Crystal & Space group & System & experimental value & Theory & Remark & Result \\
\hline
Sr2La6Cu3IrO16 & C2/m & - & - & r2SCAN+U & - & Ir local moment 0.49 μB \\
LaCoF5 & C2/c & - & - & HSE06 & - & optical permittivity ε_opt 2.19; n 1.48; birefringence 0.024; reflectance in the transparent region below the gap 0.037; high-frequency polarizability α_∞ 7.77 Å³ per formula unit \\
monticellite (CaMgSiO4) & Pnma, #62 & - & - & AM05 & - & second-order elastic constant C33 217 GPa; second-order elastic constant C44 59.1 GPa; second-order elastic constant C66 49.2 GPa \\
KNaCdO2 & C2/c, #15 & - & - & r²SCAN & - & energy above hull (E_hull) 1 meV/atom; cohesive energy (E_coh) 3.06 eV per atom; density ρ 4.00 g/cm^3 \\
SrMg2AuZn & I4mm & - & - & r²SCAN & - & Fermi-level DOS projected onto Sr 4d orbitals (per eV per Sr atom) 1.02; Fermi-level DOS projected onto Au 5d orbitals (per eV per Au atom) 0.053; Fermi-level DOS projected onto Zn 3d orbitals (per eV per Zn atom) 0.006 \\
Zn2AgB & R3m, #160 & - & - & PET-OMat-S (machine-learned potential) & - & frequency of the lowest Γ-point optical mode (negative values denote imaginary frequencies) 67.50 cm⁻¹ \\
Ba2WO5 & Pnma & O vacancy, site 4a at 0 0 0 & - & HSE06 & further charges may be stable & luminescence band width at 300 K for capture of a hole by the defect with charge +1 0.74 eV \\
Am3O4Br & Cmcm & - & - & r²SCAN & - & net spin moment 2.2 μ_B/atom \\
Sr4ZnIn2 & R-3m, #166 & - & - & r²SCAN & - & first-neighbor distance r(Sr–In) 3.44 Å; first-neighbor distance r(Sr–Zn) 3.44 Å \\
Ti2Mo3(100) slab & C2/m, #12 & 19.0 Å film & - & PBEsol & - & WF 3.5 eV \\
hexagonal Pt2B(0001) on an α-Al(111) substrate & - & - & - & r2SCAN+rVV10 & - & work of separation W_sep 3.90 J/m2; shortest interfacial contact distance 2.45 Å; Φ(Pt2B) − Φ(Al) 1.30 eV \\
AlRuVO5 & P2/c, #13 & - & - & r2SCAN+U & the magnetic order is undecided & maximum local moment m_max 0.99 μB; magnetic polarization J 0.00 T; absolute spin polarisation at the Fermi level 0.00 % \\
ScTiIr & P-62m, #189 & - & - & r²SCAN & - & Re ε_r at 633 nm wavelength 6.0; ε″(633 nm) 18 \\
Ba2Pd4As2BiSb & Cmcm, #63 & - & - & r²SCAN & - & V/N 24 A^3/atom \\
RbLiAc2O4 & Cmcm & - & - & r2SCAN shifted to the HSE06 gap & - & n_∞ 1.85; optical permittivity ε_opt 3.43; n at 589 nm 1.88; long-wavelength birefringence 0.014; birefringence Δn at 589 nm 0.016; Abbe number 37 \\
Mg3VS4 & Pm-3m, #221 & - & - & HSE06+D3 & - & maximum local moment m_max 2.47 μB; magnetic polarization J 0.00 T; energetic preference for ferromagnetism over the lowest-lying alternative ordering -89 meV per magnetic atom \\
CdO & Fm-3m & - & formation enthalpy -258.2 kJ/mol (monteponite) & HSE06 & - & heat of formation -1.0 eV per atom \\
Li2AgSn2 & I41/amd & - & - & r²SCAN & - & resistivity temperature coefficient α at 300 K 0.36 % per K; volume resistivity at 77 K 2.7 μΩ cm; 300 K resistivity of a 8 nm line along the most conductive of the three axes 41 μΩ cm; current-weighted MFP at 300 K 15 nm; transport relaxation time τ_tr (Drude model, 300 K) 15 fs; electronic heat conductivity λ_e at 300 K by the Wiedemann–Franz–Lorenz law 46 W/m·K \\
CsCdP3O9 & Pnma, #62 & oxygen vacancy (V_{O}), site 4c at 0.36 0.25 0.57, in the growth that favours it most & - & r2SCAN with HSE06 band edges & further charges may be stable & defect formation enthalpy with the Fermi energy at midgap 1.07 eV \\
NaCo2(SeO4)2(OH)·H2O & Cm, #8 & - & - & HSE06 & - & calculated smallest direct band-gap energy E_g,dir 4.07 eV \\
cubic double perovskite Ba2MgWO6 & - & barium vacancy (V_{Ba}), in the growth that favours it most & - & r2SCAN with HSE06 band edges & further charges may be stable & defect formation enthalpy with the Fermi energy at midgap 1.50 eV \\
rutile TiO2 & P42/mnm, #136 & - & - & PBEsol & doubtful & frequency of the lowest Γ-point optical mode (negative values denote imaginary frequencies) 66.11 cm⁻¹ \\
NiZn4(211) slab & Im-3m, #229 & no spin & - & r²SCAN & - & surface energy σ 1.0 J/m2 \\
Ag3AsSe4 & I-42m, #121 & - & - & r2SCAN+rVV10 & - & fraction of incident sunlight absorbed by an opaque specimen 69 %; T_vis of a 10 nm film 60 %; hyperbolic window width 0.00 eV; mean imaginary part of the interband dielectric function from 800 to 2500 nm 7.9 \\